Computed values

## Be3 S2 Se4 Zn3 in Cm, #8
r2SCAN results
cell volume: 453.0 Å³
number of atoms in the cell: 24

## W2RuNi in I4/mmm
HSE06 results
cell volume (8 atoms): 110.2 Å³

## Mo3 S2 Se2 Te2 in Cm, #8
r2SCAN+rVV10 results
cell volume: 384.1 Å³
number of formula units Z: 2

## GeSiO4 in P321
rigid-ion Morse (force field) results
cell volume: 218.0 Å³
number of formula units Z: 2

## HfN in P63/mmc
PBEsol results
cell volume (Z = 2): 45.64 Å³

## Pd1 Pt1 Se2 in P4$_2$/mmc, #131
r2SCAN results
cell volume (16 atoms): 348.2 Å³
volume per atom: 21.76 Å³

## Al1 As3 Ga1 In2 Sb1 in Pmm2, #25
LDA results
cell volume: 209.2 Å³
number of atoms in the cell: 8
volume per atom: 26.15 Å³

## O2 Ti1 in Pnma, #62
Buckingham (force field) results
cell volume (12 atoms): 205.3 Å³

## ZrNbN2 in P4/mmm
RPBE results
cell volume: 46.64 Å³
number of atoms in the cell: 4

## Ba2 Ca1 O6 U1 in P2$_1$/c, #14
PBEsol results
cell volume: 320.7 Å³
number of formula units Z: 2

## Mn2AuZn in P4/mmm
PBEsol results
cell volume (Z = 1): 58.04 Å³

## PtCd in P4/mmm
SevenNet-l3i5 (machine-learned potential) results
cell volume (Z = 1): 35.24 Å³
volume per atom: 17.62 Å³

## Mo1 Ru2 W3 in Amm2, #38
SCAN results
cell volume: 180.0 Å³
number of atoms in the cell: 12

## As1 Br4 La4 P1 in C2/m, #12
vdW-DF-cx results
cell volume (Z = 2): 629.2 Å³
volume per atom: 31.46 Å³

## La2 Sc1 Sn2 in Immm, #71
mBEEF results
cell volume (10 atoms): 302.3 Å³

## spinel CdCr2S4 in Fd-3m
PET-OMat-S (machine-learned potential) results
cell volume (Z = 8): 1098 Å³

## Al1 In3 Sb4 in R3m, #160
MS-PBEl results
cell volume (hexagonal axes): 816.5 Å³
number of formula units Z: 3

## B2 Lu1 O6 Sc1 in R$\bar{3}$, #148
PBEsol results
cell volume (hexagonal axes, 30 atoms): 316.3 Å³
volume per atom: 10.54 Å³

## Hf1 Si4 Ti3 in Pmmm, #47
PET-OMAD-S (machine-learned potential) results
cell volume: 119.4 Å³
number of atoms in the cell: 8

## Br6 Pb1 Zr1 in P312, #149
SevenNet-l3i5+D3(BJ) (machine-learned potential) results
cell volume (8 atoms): 275.0 Å³
volume per atom: 34.38 Å³

## C1 Sb1 Ti6 in R$\bar{3}$, #148
r2SCAN+rVV10 results
cell volume (hexagonal axes, Z = 3): 388.1 Å³

## Al1 Cs2 Cu1 I6 in P4/mmm, #123
PET-OMAD-S (machine-learned potential) results
cell volume: 355.8 Å³
number of formula units Z: 1

## In1 Pt1 Sn1 in P4/nmm, #129
r2SCAN results
cell volume (Z = 2): 133.1 Å³

## Ag2 C16 Eu1 N12 Ni1 in Pm, #6
r2SCAN+rVV10 results
cell volume (Z = 1): 460.2 Å³